Computed values

## BaNiGeO (space group P4/nmm, tetragonal)
r²SCAN+rVV10 results
remark: the magnetic order is undecided
total magnetic moment per formula unit: 0.11 μB

## CsMnPuF6 (space group P312, trigonal)
r²SCAN+U results
net magnetic moment per f.u.: 0.00 Bohr magnetons